Ce2N2Se (space group P-3m1) / HSE06 / cell volume V (Z = 1): 91.10 Å³ / volume per atom: 18.22 Å³
GaLiSTe (space group Cc) / PBEsol / cell volume V (16 atoms): 386.2 Å³
Ni8Sn (space group I4/mmm) / r2SCAN / cell volume V: 206.3 Å³ / number of atoms in the cell: 18
C3H3BrN2S3 (space group P2_1/m) / rVV10 / cell volume V (Z = 2): 383.5 Å³
Hg2CuBSe4 (space group I-4) / HSE06 / cell volume V (Z = 2): 359.9 Å³
B1 lead selenide / PET-OMat-S (machine-learned potential) / cell volume V: 240.4 Å³ / number of formula units Z: 4 / volume per atom: 30.04 Å³
MoSi2-type Ti2Zn (space group I4/mmm) / PBE / cell volume V: 97.92 Å³ / number of formula units Z: 2 / volume per atom: 16.32 Å³
Ga2Ir3Mg3 (space group P-4m2) / r2SCAN / cell volume V: 118.3 Å³ / number of formula units Z: 1